DFT results

At the LDA level, a nanosheet of TiSnS<sub>2</sub>Se<sub>2</sub> (No. 10) (1 layer) shows an energy of cleavage of 0.32 J/m^2. According to r²SCAN, CsH<sub>7</sub> (No. 198) has a density of 1.75 g/cm^3, a decomposition energy ΔE<sub>d</sub> (compound minus competing phases) of 25 meV atom⁻¹ and a cohesive energy (E<sub>coh</sub>) of 2.17 eV atom⁻¹. According to r²SCAN, SrPd (No. 63) has a ΔH<sub>f</sub> of -0.61 eV atom⁻¹. According to GGA-PBEsol, wurtzite AlN (No. 186) (at 6 GPa) has a lowest optical-branch frequency at the BZ center (negative for an imaginary mode) of 235.2 cm⁻¹, an average lattice thermal conductivity at 300 K of 369.3 W/(m·K), a basal-plane (⊥ c) lattice thermal conductivity at T = 300 K of 380.8 W/(m·K), a lattice thermal conductivity κ<sub>L</sub> along c at 300 K of 346.2 W/(m·K) and an average lattice thermal conductivity of the isotopically pure crystal at 300 K of 369.8 W/(m·K). In experiments on AlN (P63mc) at ambient pressure, the thermal conductivity is 170 W/(m K) (manufacturer's data), the thermal conductivity is 180 W/(m K) (substrate ceramic) and the thermal conductivity is 180 W/(m K) (ceramic, sintered). At the HSE06 level, BeO (Fm-3m) shows a calculated direct band gap of 10.83 eV and a density of 3.54 g/cm^3. Experimentally, BeO (P63mc) has a band gap of 10.6 eV. Experimentally, BeO (wurtzite, P63mc) has a density of 3.01 g/cm³ (X-ray density). At the r²SCAN level, Ba<sub>2</sub>LaTaO<sub>6</sub> (No. 14) shows a density of 7.08 g/cm^3, a decomposition energy ΔE<sub>d</sub> (compound minus competing phases) of -31 meV atom⁻¹ and a cohesive energy (E<sub>coh</sub>) of 6.68 eV atom⁻¹. According to r2SCAN+rVV10, Pb<sub>4</sub>Te<sub>3</sub>Se (No. 160) has a density of 8.02 g/cm^3, a decomposition energy ΔE<sub>d</sub> (compound minus competing phases) of 20 meV atom⁻¹ and a cohesive energy (E<sub>coh</sub>) of 3.34 eV atom⁻¹. According to r2SCAN+rVV10, K<sub>6</sub>HCl<sub>3</sub> (No. 160) has a calculated bandgap energy of 0.00 eV.